First-principles data

1. Bi3 Sb1 Se6 in P2<sub>1</sub>/m: r2SCAN shifted to the HSE06 gap+SOC n<sub>∞</sub> 4.13, electronic dielectric constant 17.0, refractive index at 589 nm 4.92, birefringence Δn at long wavelengths 0.454, Δn(589 nm) 0.581, threshold energy for direct absorption of 1 per micrometer 0.97 eV